DFT results

With DFT (PBEsol), we obtain for Cu2Ga2Se3S [C2] a unit cell volume of 329.9 Å³, a number of formula units Z of 2 and a volume per atom of 20.62 Å³.

Calculations on CaAl2Si2 [P-3m1] with PET-OMAD-S (machine-learned potential) yield a volume of the unit cell of 103.1 Å³ and a number of formula units Z of 1.

With DFT (PBEsol), we obtain for hexagonal ZrMn6GaGe5 [P-6m2, no. 187] a unit-cell volume (13 atoms) of 177.0 Å³.

With PET-OMAD-S (machine-learned potential), we obtain for orthorhombic WPBi [Pmn21, no. 31] a conventional cell volume of 122.8 Å³ and a number of formula units Z of 2.